Calculated properties

NiLaAsN in No. 129 by r²SCAN -> interband ε2 (3 eV) 11, interband ε2 (5 eV) 7.5
Al2Se3 in No. 9, vacant Se site (Va_Se), on the 4a site, fractional coordinates 0.36, 0.41, 0.12 by r2SCAN with HSE06 band edges (remark: further charges may be stable) -> transition level above valence band (+2/0) 0.83 eV, transition level below conduction band (+2/0) 2.06 eV
AsSeS in No. 12, hole carriers by r2SCAN+SOC (remark: The undoped crystal's own electrons and holes change the coefficient by 10 μV/K or more up to 10¹⁹ per cm³ at 600 K and up to 10²⁰ at 900 K, and the second set's often at heavier doping and lower temperature too. Those values, of which some even have their sign reversed, hang on the gap, and on giving electrons and holes the same relaxation time. r2SCAN usually makes a gap too narrow. HSE06 gives these bands a gap of 0.69 eV) -> Seebeck coefficient at 900 K (doping 1e+18 per cm³) -19 μV/K, Seebeck coefficient at 900 K (doping 1e+19 per cm³) 48 μV/K, Seebeck coefficient at 900 K (doping 1e+20 per cm³) 310 μV/K, Seebeck coefficient at 900 K (doping 1e+21 per cm³) 179 μV/K
cubic SrTiO3 in Pm-3m, interstitial O by r2SCAN with HSE06 band edges (remark: further charges may be stable; The perfect crystal gains by a distortion that a defect or a carrier set off in another calculation, so it is probably unstable at 0 K, and these numbers are for the undistorted form) -> transition level above valence band (0/-2) 2.13 eV, transition level below conduction band (0/-2) 1.21 eV
Ac2CuSbSe5 in Pnma by r²SCAN -> electronic permittivity 11.21
Y6AgGe2S14 in P1 by r²SCAN -> net moment 0.0 μB/atom
In2Zn2Ca3 in No. 65 by r²SCAN -> bulk modulus 39 GPa
Al6Ir5Fe in No. 65 by r²SCAN -> resistivity times mean free path along worst axis 22.3 ×10⁻¹⁶ Ω m²